DFT results

crystal, space group, theory, result
orthorhombic TaNi5, Cmmm, r2SCAN, unit cell volume (12 atoms) 137.9 Å³
monoclinic PbGaO2Cl, P2_1/m, r²SCAN+rVV10, cell volume V (Z = 2) 183.9 Å³; volume per atom 18.39 Å³